DFT results

PBEsol run on BiNbTi2Zr4 (Amm2) finished: unit cell volume = 327.1 Å³, number of atoms in the cell = 16
r2SCAN run on BaPb2 (P6/mmm) finished: unit cell volume (Z = 1) = 118.6 Å³
PBE run on InO3Sc (R3c) finished: unit cell volume (hexagonal axes, Z = 6) = 378.9 Å³, volume per atom = 12.63 Å³
PET-OMat-S (machine-learned potential) run on F6MnSr (R-3m) finished: unit cell volume (hexagonal axes) = 314.9 Å³, number of formula units Z = 3